| formula | symmetry | functional | net magnetisation (Dy-4f moments not included) [μB per formula unit] |
|---|---|---|---|
| GdDyO2(OH)2 | Pm | r²SCAN | 0.00 |